DFT results

Zr₂RuZn (space group P4/mmm), (110) surface, 4.6 Å film / HSE06 hybrid DFT / work function φ: 3.93 eV
LaYRh (space group P21/c) / r2SCAN meta-GGA / nearest-neighbour bond length d(Y–Rh): 2.78 Å / nearest-neighbour bond length d(La–Rh): 2.82 Å
CoFeRhSe₄ (space group P4₁22) / r2SCAN meta-GGA / Se 4p orbital occupancy per atom: 4.5 / normalized first moment of the occupied Se 4p projected density of states about the VBM: -3.93 eV
LaY₃Pd₄O₁₀ (space group Pm) / r2SCAN meta-GGA / shortest center-to-vertex distance in the Pd coordination polyhedron: 2.009 Å / distance from Pd to its farthest first-shell neighbor: 2.064 Å
InAl2AsSb2 (space group P3m1) / HSE06 hybrid DFT / lowest ω_opt(Γ) (< 0 if imaginary): 41.08 cm^-1
BeCN₂ (space group I4₁22) / HSE06 hybrid DFT / computed band gap: 4.03 eV
BaMg₂Si₂O₇ (space group C2/c), +2% uniaxial strain along [100] / DFT (PBEsol) / lowest ω_opt(Γ) (< 0 if imaginary): 56.36 cm^-1 / average high-frequency dielectric constant: 2.926 / n∞ (orientational average): 1.710
Ag6InSn2 (space group C2/m) / DFT (PBEsol) / formation enthalpy: 0.02 eV/atom
LaCuAsO (space group P4/nmm) / HSE06 hybrid DFT / computed band gap: 0.00 eV
ordered Ba₀.₅Ca₀.₅Ga₂O₄ (space group Imm2), Li incorporated on the Ca sublattice / r²SCAN with HSE06 band edges / unpaired electron count at charge +1: 0.00 / unpaired electron count at charge 0: 1 / unpaired electron count at charge -1: 0.00
Ca₂Pt₃Sb (space group R3̄m), 121Sb Mössbauer resonance / r2SCAN meta-GGA / antimony isomer shift referenced to InSb: 2.20 mm/s / quadrupole coupling eQV_zz at the Sb site: -4.62 mm/s / electric field gradient (EFG) Vzz at antimony nuclei: 10.5 ×10²¹ V/m² / ηQ(Sb): 0.00
VRh (space group Pm3̄m), (110) surface / r2SCAN meta-GGA / work function φ: 4.69 eV
Nb(110)/Ti-terminated 312 MAX-type Ti₃AlC₂(0001) stack / r²SCAN+rVV10 / work of separation W_sep: 4.39 J m⁻² / W_adh (upper limit 2 × metal surface energy): 4.39 J m⁻² / angle of contact: 39 degrees / interfacial separation: 2.55 Å
RuRhGa₂ (space group Fm3̄m) / DFT (PBEsol) (remark: doubtful) / average Fermi velocity: 7.713 10⁵ m/s
C₁₆H₁₄N₂O (space group P1̄) / r²SCAN+rVV10 / mean C Bader volume: 10.1 Å³ / mean H Bader volume: 6.4 Å³ / mean O Bader volume: 18.0 Å³ / mean N Bader volume: 11.9 Å³
ordered Mg₀.₇₅Cd₀.₂₅O (space group Pmn2₁) / r2SCAN meta-GGA / electric field gradient (EFG) Vzz at cadmium nuclei: 3.45 ×10²¹ V/m² / ηQ(Cd): 0.01